[DFT-r2SCAN] LiCa2Al [Fm-3m]: total spin moment = 0.00 μB per formula unit
[B3LYP] spinel iron chromium sulfide: total magnetic moment = 2.00 μB per formula unit
[r2SCAN+rVV10] CaZrSi2O7 [C2]: net moment per formula unit = 0.00 μB
[GAM] orthorhombic AgNaMnTe2 [F222]: total spin moment = 0.00 μB/formula unit
[r2SCAN+rVV10] monoclinic CuMnP2Se6 [C2]: total magnetic moment = 4.0 μB per formula unit
[SCAN+rVV10] hexagonal KCoCl3 [P63/mmc] (remark: other calculations of this phase find no net moment): net moment = 3.0 μB/formula unit
[DFT (LDA)] CrS2 [Pa-3]: total spin moment per formula unit = 2.06 μB
[DFT-r2SCAN] SrMn3HfN5 [R3m] (remark: the magnetic order is undecided): magnetic moment per formula unit = 0.00 μB